First-principles data

With MS2, we obtain for Al4As3Sb (space group #215) (remark: doubtful: it includes the strain energy of another functional's geometry) an alloy formation enthalpy from the F-43m parent compounds AlAs and AlSb of 29.95 meV/atom.